DFT results

crystal  symmetry  method  result
ZnY$_5$  P4/mmm, #123  GGA-PBEsol  unit-cell volume 167.0 Å³; number of formula units Z 1
PbSe2  Pa-3  GGA-PBEsol  cell volume V 364.6 Å³; number of formula units Z 4; volume per atom 30.39 Å³
ordered In$_{0.6}$Al$_{0.4}$P$_{0.8}$As$_{0.2}$  R3m, #160  GFN1-xTB (tight binding)  conventional cell volume (hexagonal axes) 733.1 Å³; number of atoms in the cell 30; volume per atom 24.44 Å³
Pd4Cu  I4/mmm  GGA-PBEsol  volume of the conventional unit cell (Z = 2) 139.4 Å³
ordered Al$_{0.125}$Ga$_{0.875}$N  P3m1, #156  GGA-PBEsol  volume of the conventional unit cell 180.0 Å³; number of atoms in the cell 16
hexagonal Gd$_2$O$_3$  P$\bar{3}$m1, #164  rigid-ion Morse (force field)  unit cell volume 74.33 Å³; number of atoms in the cell 5
SnCu$_2$AgAu$_2$  P$\bar{4}$m2, #115  HSE  unit cell volume 117.6 Å³; number of atoms in the cell 6
VTaSr$_2$O$_6$  I4/m, #87  r²SCAN+U  volume of the conventional unit cell 249.0 Å³; number of atoms in the cell 20; volume per atom 12.45 Å³
Au$_2$BaTe$_2$  P$\bar{3}$m1, #164  rev-vdW-DF2  unit cell volume (Z = 1) 156.0 Å³; volume per atom 31.19 Å³
LiTi$_2$Sb$_3$  P$\bar{4}$m2, #115  PET-OMAD-S (machine-learned potential)  cell volume 117.9 Å³; number of atoms in the cell 6
NbBi$_2$NaO$_6$  P2$_1$/c, #14  r²SCAN  cell volume V 275.4 Å³; number of formula units Z 2; volume per atom 13.77 Å³
Ba2GaBiO6  Fm-3m  HSE  cell volume 549.6 Å³; number of formula units Z 4
CoPt2O6  P-31m  r²SCAN  unit cell volume (9 atoms) 104.3 Å³
CoMo$_2$B$_2$  Immm, #71  r²SCAN  unit-cell volume 101.3 Å³; number of formula units Z 2
GaZnZr  P$\bar{6}$m2, #187  r²SCAN  unit-cell volume (3 atoms) 51.18 Å³
Zr2VGe6  C222  HSE  unit cell volume (Z = 2) 300.8 Å³; volume per atom 16.71 Å³